At the BEEF-vdW level, Hf₄CrN₅ (R-3m, rhombohedral) shows a total spin moment per formula unit of 1.95 μB. According to GGA-PBEsol, RbMnSe₂ (I-4m2, tetragonal) has a net moment per formula unit of 4.0 μB.